According to HSE06 + spin-orbit coupling, CuAlTe2 in Pm, monoclinic has an intrinsic S(600 K) along the σ_max axis of 409 μV/K, an intrinsic S(900 K) along the σ_max axis of 161 μV/K, a Seebeck coefficient α without doping (second most conductive axis, T = 600 K) of -602 μV/K, a Seebeck coefficient α without doping (second most conductive axis, T = 900 K) of -404 μV/K, a Seebeck coeff. (intrinsic, 3rd most conductive direction, 600 K) of -99 μV/K and a Seebeck coeff. (intrinsic, 3rd most conductive direction, 900 K) of -135 μV/K.
At the HSE06 + spin-orbit coupling level, MoSeS in P-6m2, hexagonal shows a thermoelectric power of the undoped crystal at 600 K of -201 μV/K and a thermoelectric power of the undoped crystal at 900 K of -140 μV/K.
At the r²SCAN + spin-orbit coupling level, Ag2HgGeTe3S in Cm, monoclinic (remark: The undoped crystal's own electrons and holes change the coefficient by 10 μV/K or more up to 10¹⁹ per cm³ at 600 K and up to 10²⁰ at 900 K, and the second set's often at heavier doping and lower temperature too. Those values, of which some even have their sign reversed, hang on the gap, and on giving electrons and holes the same relaxation time. r2SCAN usually makes a gap too narrow. HSE06 gives these bands a gap of 0.62 eV) shows an intrinsic S(300 K) along the σ_max axis of -121 μV/K, an intrinsic S(600 K) along the σ_max axis of -139 μV/K, an intrinsic S(900 K) along the σ_max axis of -143 μV/K, a Seebeck coefficient α without doping (second most conductive axis, T = 300 K) of -124 μV/K, a Seebeck coefficient α without doping (second most conductive axis, T = 600 K) of -138 μV/K and a Seebeck coefficient α without doping (second most conductive axis, T = 900 K) of -190 μV/K.
At the r²SCAN + spin-orbit coupling level, ordered CdTe0.5S0.5 in R3m, rhombohedral (remark: The undoped crystal's own electrons and holes change the coefficient by 10 μV/K or more up to 10¹⁹ per cm³ at 600 K and up to 10¹⁹ at 900 K, and the second set's often at heavier doping and lower temperature too. Those values, of which some even have their sign reversed, hang on the gap, and on giving electrons and holes the same relaxation time. r2SCAN usually makes a gap too narrow. HSE06 gives these bands a gap of 0.59 eV) shows an intrinsic Seebeck coefficient along the a axis at room temperature of -56 μV/K, an intrinsic Seebeck coefficient along the a axis at 600 K of -30 μV/K, an intrinsic Seebeck coefficient along the a axis at 900 K of -23 μV/K, a thermoelectric power of the undoped crystal parallel to the c axis at room temperature of -449 μV/K, a thermoelectric power of the undoped crystal parallel to the c axis at 600 K of -294 μV/K and a thermoelectric power of the undoped crystal parallel to the c axis at 900 K of -247 μV/K.
At the HSE06 + spin-orbit coupling level, SrPt4As6 in C2/c, monoclinic shows a Seebeck coeff. (intrinsic, 3rd most conductive direction, 300 K) of 296 μV/K, a Seebeck coeff. (intrinsic, 3rd most conductive direction, 600 K) of 153 μV/K and a Seebeck coeff. (intrinsic, 3rd most conductive direction, 900 K) of 62 μV/K.
According to r²SCAN + spin-orbit coupling, SnWO4 in Pnna, orthorhombic (remark: The undoped crystal's own electrons and holes change the coefficient by 10 μV/K or more up to 10¹⁸ per cm³ at 900 K, and the second set's often at heavier doping and lower temperature too. Those values hang on the gap, and on giving electrons and holes the same relaxation time. r2SCAN usually makes a gap too narrow. HSE06 gives these bands a gap of 2.05 eV) has a thermoelectric power of the undoped crystal at 900 K of -248 μV/K.
At the HSE06 + spin-orbit coupling level, ordered Sr0.2Ca0.8Te in I4/mmm, tetragonal shows an intrinsic Seebeck coefficient along the a axis at 900 K of -288 μV/K.
According to r²SCAN + spin-orbit coupling, Cu2TiTe3 in C2/m (remark: The undoped crystal's own electrons and holes change the coefficient by 10 μV/K or more up to 10²⁰ per cm³ at 300 K, up to 10²⁰ at 600 K and up to 10²⁰ at 900 K, and the second set's often at heavier doping and lower temperature too. Those values hang on the overlap, and on giving electrons and holes the same relaxation time. r2SCAN can close a real gap) has a Seebeck coeff. (intrinsic, 3rd most conductive direction, 300 K) of -19 μV/K, a Seebeck coeff. (intrinsic, 3rd most conductive direction, 600 K) of 29 μV/K and a Seebeck coeff. (intrinsic, 3rd most conductive direction, 900 K) of 46 μV/K.
At the r²SCAN + spin-orbit coupling level, La2MgZnS5 in Cmc2_1, orthorhombic shows a thermoelectric power of the undoped crystal at 900 K of -314 μV/K.
According to r²SCAN + spin-orbit coupling, Cd4Te2SeS in I-42m (remark: The undoped crystal's own electrons and holes change the coefficient by 10 μV/K or more up to 10¹⁸ per cm³ at 900 K, and the second set's often at heavier doping and lower temperature too. Those values hang on the gap, and on giving electrons and holes the same relaxation time. r2SCAN usually makes a gap too narrow. HSE06 gives these bands a gap of 1.16 eV) has an intrinsic Seebeck coefficient along the a axis at 600 K of -445 μV/K, an intrinsic Seebeck coefficient along the a axis at 900 K of -301 μV/K, a thermoelectric power of the undoped crystal parallel to the c axis at 600 K of -544 μV/K and a thermoelectric power of the undoped crystal parallel to the c axis at 900 K of -370 μV/K.
According to HSE06 + spin-orbit coupling, delafossite CuTaN2 has a thermoelectric power of the undoped crystal at 900 K of -120 μV/K.
According to r²SCAN + spin-orbit coupling, ordered Cd0.5Zn0.5SiAs2 in I-4, tetragonal has an intrinsic Seebeck coefficient along the a axis at 900 K of -399 μV/K and a thermoelectric power of the undoped crystal parallel to the c axis at 900 K of -263 μV/K.
At the r²SCAN + spin-orbit coupling level, Sr2Sb2O2Se3 in C2/m, monoclinic (remark: The undoped crystal's own electrons and holes change the coefficient by 10 μV/K or more up to 10¹⁸ per cm³ at 900 K, and the second set's often at heavier doping and lower temperature too. Those values hang on the gap, and on giving electrons and holes the same relaxation time. r2SCAN usually makes a gap too narrow. HSE06 gives these bands a gap of 1.12 eV) shows an intrinsic S(600 K) along the σ_max axis of -403 μV/K, an intrinsic S(900 K) along the σ_max axis of -223 μV/K, a Seebeck coefficient α without doping (second most conductive axis, T = 600 K) of 350 μV/K, a Seebeck coefficient α without doping (second most conductive axis, T = 900 K) of 246 μV/K, a Seebeck coeff. (intrinsic, 3rd most conductive direction, 600 K) of 596 μV/K and a Seebeck coeff. (intrinsic, 3rd most conductive direction, 900 K) of 429 μV/K.
According to HSE06 + spin-orbit coupling, Pb2Te3 in C2/c, monoclinic has a thermoelectric power of the undoped crystal at room temperature of -143 μV/K, a thermoelectric power of the undoped crystal at 600 K of -53 μV/K and a thermoelectric power of the undoped crystal at 900 K of -17 μV/K.
According to r²SCAN + spin-orbit coupling, CaCu2O4 in Pmna (remark: The undoped crystal's own electrons and holes change the coefficient by 10 μV/K or more up to 10¹⁹ per cm³ at 900 K, and the second set's often at heavier doping and lower temperature too. Those values, of which some even have their sign reversed, hang on the gap, and on giving electrons and holes the same relaxation time. r2SCAN usually makes a gap too narrow) has a thermoelectric power of the undoped crystal at 600 K of -451 μV/K and a thermoelectric power of the undoped crystal at 900 K of -368 μV/K.
According to r²SCAN + spin-orbit coupling, Li2CdSn in F-43m, cubic (remark: The undoped crystal's own electrons and holes change the coefficient by 10 μV/K or more up to 10²⁰ per cm³ at 300 K, up to 10²⁰ at 600 K and up to 10²⁰ at 900 K, and the second set's often at heavier doping and lower temperature too. Those values hang on the overlap, and on giving electrons and holes the same relaxation time. r2SCAN can close a real gap. HSE06 gives these bands no gap) has a thermoelectric power of the undoped crystal at room temperature of 23 μV/K, a thermoelectric power of the undoped crystal at 600 K of 33 μV/K and a thermoelectric power of the undoped crystal at 900 K of 27 μV/K.